L12 CrCo₃ (#221) by DFT (PBEsol) (remark: doubtful: the cells may be in different spin or electronic states, so their differences needn't come from the stated change) → magnetic moment per formula unit 0.27 μB
rhombohedral Na₃PbSe (#166) by r2SCANh → total spin moment per formula unit 0.00 μB
cubic LiZrPtTl (#216) by r2SCAN+rVV10 → net moment 0.00 μB/formula unit
tetragonal Ce₅Sb₄As (#139) by r2SCAN+rVV10 → total magnetic moment per formula unit 0.00 μB
tetragonal Ca₂CrO₄ (#139) by WC (remark: another spin order may be lower) → net moment per formula unit 1.95 μB
rhombohedral NiFe₅O₈ (#166) by r2SCAN meta-GGA → magnetic moment per formula unit 6.00 μB
NiVAs2 (Pmn21) by WC (remark: another spin order may be lower) → net moment 0.85 μB per formula unit
orthorhombic TcCo₃P₂ (#31) by r2SCAN+rVV10 → total spin moment 3.89 μB per formula unit
alpha-Rb₂CO₃ (#194) by r2SCAN meta-GGA → total spin moment 0.00 μB per formula unit
tetragonal BeSiS₃ (#132) by r2SCAN meta-GGA → magnetic moment per formula unit 0.00 μB
spinel CdIn₂Se₄ by r2SCAN+rVV10 → net magnetic moment 0.00 μB per formula unit
orthorhombic CoF₃ (#72) by r2SCAN+U → net moment per formula unit 0.00 μB
tetragonal PrCuSb₂ (#129) by HSE06 hybrid DFT (remark: other calculations of this phase find no net moment) → net magnetic moment 1.97 μB per formula unit
orthorhombic Sc₃InSe₆ (#33) by r2SCAN+rVV10 → net moment 0.00 μB per formula unit
tetragonal FeCoAl (#107) by DFT (PBEsol) (remark: another spin order may be lower) → total spin moment 3.15 μB/formula unit
hexagonal Cs₆O₂IBr (#187) by r2SCAN+rVV10 → magnetic moment per formula unit 0.00 μB
trigonal Sc₃P₂Se (#164) by r2SCAN meta-GGA → total spin moment 0.00 μB per formula unit
La2Rh2Bi (P63/mmc) by r2SCAN meta-GGA → total spin moment 0.83 μB per formula unit
wakefieldite (CeVO₄) by DFT (PBE) → total spin moment 1.00 μB per formula unit
orthorhombic Mg₂WRe₂O₁₂ (#60) by r2SCAN meta-GGA → net magnetic moment 0.00 μB/formula unit
rhombohedral Hf₇Ta₂HgGa₂C₆Bi₂ (#166) by r2SCAN+rVV10 → magnetic moment per formula unit 0.00 μB
wurtz-kesterite Ag₂ZnSiS₄ by r2SCAN meta-GGA → magnetic moment per formula unit 0.00 μB
CuIn2SeS3 (P1) by r2SCAN meta-GGA → total magnetic moment 0.90 μB per formula unit
alpha-ThSi2-type CaSi₂ by r2SCAN meta-GGA → magnetic moment per formula unit 0.00 μB